First-principles data

1. Cmcm HfSi2(021) on Cmcm InVO4(112): r²SCAN+rVV10 shortest interatomic distance across the interface 1.67 Å, interface dipole potential step ΔV -0.79 eV
2. As2 P1 Sn4 (I$\bar{4}$2m): r²SCAN+rVV10 density of states at the Fermi level with spin-orbit coupling 0.53 per eV per atom
3. TlI(010) (Cmcm)/4H SiC(10$\bar{1}$0) interface: r²SCAN+rVV10 with HSE06 band edges valence band discontinuity ΔE$_{v}$ (positive if higher in TlI) 0.516 eV, conduction band discontinuity ΔE$_{c}$ (positive if higher in TlI) -0.376 eV
4. Ti3CTe3 (P21/m): r²SCAN+rVV10 imaginary dielectric function ε$_{2}$ (interband only) at 3 eV 12, imaginary dielectric function ε$_{2}$ (interband only) at 5 eV 8.6
5. La3AuN (Pnma): r²SCAN+rVV10 density of states at the Fermi level with spin-orbit coupling 0.56 per eV per atom
6. Ca4 Ga3 Ge1 (Pmm2): DFT-r2SCAN imaginary dielectric function ε$_{2}$ (interband only) at 3 eV 11, imaginary dielectric function ε$_{2}$ (interband only) at 5 eV 6.1
7. Hg4 S1 Te3 (Pmm2): PET-MAD-S 1.6 (machine-learned potential) volume 33.0 Å3/atom
8. AgAuSn2 (P21/m): DFT-r2SCAN unscreened free-electron (Drude) plasma energy 6.06 eV, minimum unscreened plasma energy over polarizations 5.65 eV, lowest plasmon energy 11.80 eV, localised surface plasmon Q factor (−ε$_{1}$/ε$_{2}$) for 633 nm light 0.78, absorptance averaged over the solar spectrum in the opaque limit 24 %, visible light transmittance of a 10 nm film 17 %